DFT results

Within r2SCAN, Nb2P4O15 (P21) is found to have a NLO coefficient d<sub>powder</sub> of 0.48 pm/V, a d<sub>max</sub> for E(2ω) ∥ E(ω) of 0.70 pm/V and a Miller's rule coefficient Δ of 0.076 pm/V.
Zn2Ge2AsP3 (C2) was studied in r2SCAN, where its NLO coefficient d<sub>powder</sub> equals 86.4 pm/V, its d<sub>max</sub> for E(2ω) ∥ E(ω) equals 123 pm/V and its Miller's rule coefficient Δ equals 0.083 pm/V.
Within r2SCAN, SrB<sub>5</sub>O<sub>7</sub>F<sub>3</sub> (Cmc2<sub>1</sub>) is found to have a NLO coefficient d<sub>powder</sub> of 0.73 pm/V, a d<sub>max</sub> for E(2ω) ∥ E(ω) of 1.09 pm/V and a Miller's rule coefficient Δ of 0.321 pm/V.
Within r2SCAN, Ba<sub>3</sub>SrCa<sub>2</sub>W<sub>2</sub>O<sub>12</sub> (P1) is found to have a NLO coefficient d<sub>powder</sub> of 0.41 pm/V, a d<sub>max</sub> for E(2ω) ∥ E(ω) of 0.66 pm/V and a Miller's rule coefficient Δ of 0.013 pm/V.
Within r2SCAN, CaYAsSe (R3m) is found to have a NLO coefficient d<sub>powder</sub> of 18.4 pm/V, a d<sub>max</sub> for E(2ω) ∥ E(ω) of 27.7 pm/V and a Miller's rule coefficient Δ of 0.048 pm/V.